According to BEEF-vdW, NiGe (#139) has a conventional cell volume (Z = 4) of 116.6 Å³.
According to rev-vdW-DF2, Sn₂Te₃ (#148) has a conventional cell volume (hexagonal axes) of 1135 Å³ and a number of formula units Z of 6.
According to r2SCAN, mimetite (Pb₅(AsO₄)₃Cl) has a conventional cell volume of 681.7 Å³, a number of formula units Z of 2 and a volume per atom of 16.23 Å³.
At the vdW-DF2 level, scheelite-type LuAsO₄ shows a conventional cell volume of 292.3 Å³ and a number of atoms in the cell of 24.
At the MACE-MPA-0 (machine-learned potential) level, Mo₃Co (#223) shows a conventional cell volume of 117.4 Å³ and a number of atoms in the cell of 8.
At the r2SCAN level, MoFe2B4 (Immm) shows a conventional cell volume of 117.0 Å³, a number of atoms in the cell of 14 and a volume per atom of 8.360 Å³.
According to r²SCAN+U, Na2Lu2FeO5 (P1) has a conventional cell volume (20 atoms) of 258.8 Å³.
According to r2SCAN, AgCrSe₂ (#166) has a conventional cell volume (hexagonal axes, 12 atoms) of 238.6 Å³.